{"compound": "tetragonal SnO2", "space_group": "I-42d", "method": "PBEsol", "unit cell volume (Z = 4) [Å³]": 264.9}
{"compound": "monoclinic Li2SrCdCl6", "space_group": "C2/c", "method": "r2SCAN+rVV10", "cell volume V [Å³]": 994.8, "number of formula units Z": 4}